GGA-PBEsol gives ordered MgS0.5Te0.5 (P3m1, no. 156) a lowest optical phonon at the zone centre (negative if imaginary) of 27.81 cm⁻¹.